Formula; Space group; Method; Mean Rb-site bond distance (CN = 10) [Å]
RbHBrI; Pm; DFT (r2SCAN); 3.908